Calculated properties

Compound	Space group	Case	Theory	Remark	Result
Sb in place of Si at the interface of NiSi(212) on Si(001)	-	1.69×10¹⁴ per cm²	HSE06	a lone dopant may differ; an idealized interface; the same calculation in r2SCAN failed its lab check	electron barrier 0.54 eV; hole barrier 0.61 eV
CeAuBr6	C2/m	-	r²SCAN+rVV10	-	energy above hull 90 meV/atom; cohesive energy 3.22 eV/atom; density 5.16 g/cm³; formation energy with spin-orbit coupling -1.087 eV/atom
SSeTa4	P4mm	-	r²SCAN+rVV10	-	unscreened plasma energy of free electrons 2.68 eV; least unscreened plasma energy over polarisations 2.03 eV; lowest plasmon 22.22 eV; plasmonic quality −ε1/ε2 at 633 nm 0.23; sunlight absorbed by an opaque piece 43 %; daylight through a 10 nm film 31 %
Bi4F15	R-3c	-	r2SCAN	-	states at Fermi level with spin-orbit coupling 0.25 per eV per atom
Br5MgNaRb2	Cmc21	-	r²SCAN+rVV10	-	quadrupole coupling size (Mg) 4.30 MHz; highest NQR line (Mg) 1.20 MHz
N2Sb3Sr7	I4/mmm	-	r²SCAN+rVV10	-	states at the Fermi level 0.36 per eV per atom
N5Zr6	C2/m	-	r2SCAN	-	plasma frequency 3.74 eV; rms Fermi velocity 4.38 ×10⁵ m/s; resistivity times mean free path 16.7 ×10⁻¹⁶ Ω m²; lowest plasma frequency 3.21 eV; highest plasma frequency 4.01 eV; resistivity times mean free path along best axis 14.8 ×10⁻¹⁶ Ω m²
CsLiPaSe3	Cmcm	-	r²SCAN+rVV10	-	largest spin moment within a sphere 0.99 μB